Computed values

| Compound | Space group | Functional | Remark | Energy of mixing from LaCuIn3 and YCuIn3 in the I4mm structure [meV/atom] |
|---|---|---|---|---|
| orthorhombic LaYCu2In6 | Amm2 | DFT-LDA | doubtful: it includes the strain energy of another functional's geometry | 5.903 |